DFT results

DFT (r2SCAN) gives YMg2SnN (P4/mmm) a resistivity–mean free path product along the worst axis of 998 ×10⁻¹⁶ Ω m². r2SCAN+rVV10 gives rhombohedral GeSb2Te4(0001) on top of orthorhombic Rb2PtS2(011) a work of separation W_sep of 0.32 J m⁻², a minimum interfacial distance of 3.56 angstrom and a potential step due to the interface dipole of 1.37 eV.